Computed values

r2SCAN meta-GGA run on Mo2Ni5Ir2 [P-1, #2] finished: per-atom electron population of the occupied Mo(4d) states = 5.3, centre of gravity of the occupied Mo 4d states with respect to the Fermi energy = -3.33 eV, per-atom electron population of the occupied Ni(3d) states = 8.8, centre of gravity of the occupied Ni 3d states with respect to the Fermi energy = -2.03 eV, per-atom electron population of the occupied Ir(5d) states = 7.9, centre of gravity of the occupied Ir 5d states with respect to the Fermi energy = -3.81 eV
r²SCAN+rVV10 run on BaAg3Bi2 [C2/m, #12] finished: density of states at the Fermi level with spin-orbit coupling = 0.26 per eV per atom
r²SCAN+U run on MgCoSn2V3(PO4)6 [P1, #1] finished: hole mass 14° off [10−1] = 36 m_e
r2SCAN meta-GGA run on Ta3NbSn2O12 [P1, #1] finished: calculated band gap Eg = 2.16 eV
r²SCAN with HSE06 band edges run on LaAg3P2S8 [C2/c, #15], V_S, 8f (0.13, 0.05, 0.02) (remark: further charges may be stable) finished: unpaired electron count at charge +2 = 0.00, unpaired electron count at charge +1 = 1, unpaired electron count at charge 0 = 0.00
r2SCAN meta-GGA run on G-lanthanum disilicate (10-2) surface [P21/c, #14], La-terminated, with 2 O beneath finished: vertical relaxation of surface lanthanum (negative towards the centre of the slab) = -0.45 Å
r²SCAN+rVV10 run on LaYTe3 [Cmcm, #63], absolute temperature 300 K finished: median mean free path of heat carriers = 6.7 nm, median phonon group velocity (heat-carrying modes) = 1.6 km s⁻¹, τ_median of heat-conducting phonons = 5.1 ps
r²SCAN+U run on KNi2(SeO4)2(OH)·H2O [Cm, #8] finished: hole eff. mass (a direction) = 3.2 m_e, b-axis hole mass mh,b = 3.6 m_e
r2SCAN meta-GGA run on Ca2TiTcO6 (012) surface [P21/c, #14] finished: surface energy σ = 1.62 J/m2
GGA-PBE run on Mn3IrSi [P212121, #19] finished: unit cell dimension a = 6.413 Å, cell parameter along the b axis = 6.413 Å, cell length c = 6.462 Å
r²SCAN+rVV10 with HSE06 band edges run on Si-terminated lanthanum oxyorthosilicate (010)/silver(111) interface finished: electron barrier height = 2.51 eV
HSE06 hybrid DFT run on C6H8Cl2N2Pt [P2/c, #13] finished: calculated minimum direct band gap = 2.98 eV, calculated E_gap with SO coupling = 2.87 eV, calculated direct gap Eg,dir with spin-orbit coupling included = 2.92 eV
HSE06 hybrid DFT run on dicalcium plumbide [Fm-3m, #225] (remark: without LO-TO splitting) finished: maximum zone-center phonon frequency (no LO-TO splitting) = 172 cm⁻¹
WC run on LaNiSb [P63/mmc], (11-20) surface, 10.9 Å film finished: DOS near EF (about ±0.2 eV) = 0.340 states/eV per atom
r²SCAN+rVV10 with HSE06 band edges run on La3CuGeSe7 [P63, #173], La_Cu, under the most favorable growth conditions for the defect (remark: further charges may be stable) finished: defect formation energy at mid-gap = 2.39 eV
r²SCAN+SOC run on LiCaP [Pnma, #62] finished: valence-band spin splitting Δv = 0.00 meV, linear spin-splitting coefficient for holes = 0.00 eV Å, conduction-band spin splitting = 0.00 meV, conduction band spin splitting parameter αc = 0.00 eV Å